{"compound": "TaB2(10-12) [P6/mmm]/Cu2MgSiSe4(010) [Pmn2_1] Schottky contact", "method": "r²SCAN+rVV10 with HSE06 band edges", "remark": "this method failed a lab check: a barrier's change between two metals on one substrate", "n-type Schottky barrier [eV]": 0.99, "p-type Schottky barrier [eV]": 1.13}
{"compound": "CGe4Si", "space_group": "P3m1", "system": "biaxially strained by -2% in the (0001) plane", "method": "r2SCAN meta-GGA", "volume [A^3/atom]": 18}
{"compound": "CH6GeI3N3", "space_group": "P21/c", "method": "r²SCAN+rVV10", "E_above_hull [meV atom⁻¹]": 30, "atomisation energy per atom [eV/atom]": 3.54, "mass density [g cm⁻³]": 3.37, "formation energy per atom including spin-orbit coupling [eV/atom]": -0.352}
{"compound": "yttrium iron gallium germanide Y4FeGa6Ge6", "space_group": "Im-3m", "method": "r2SCAN meta-GGA", "maximum spin moment within an atomic sphere [μ_B]": 2.38}
{"compound": "L12 MnNi3", "method": "r2SCAN meta-GGA", "mass density [g cm⁻³]": 8.59, "decomposition energy ΔE_d (compound minus competing phases) [meV atom⁻¹]": -33, "atomisation energy per atom [eV/atom]": 4.50, "electronic density of states at the Fermi level N(E_F) [per eV per atom]": 0.44}
{"compound": "CaCu(CO3)2", "space_group": "P-1", "method": "r2SCAN meta-GGA", "volume [A^3/atom]": 11}
{"compound": "Cu2Se3Te", "space_group": "Cc", "method": "r²SCAN+SOC", "electron band mass [mₑ]": 0.52}
{"compound": "scandium indium iridium oxide Sc2InIrO8", "space_group": "Cmmm", "method": "r2SCAN meta-GGA", "local magnetic moment on Ir [μ_B]": 0.74}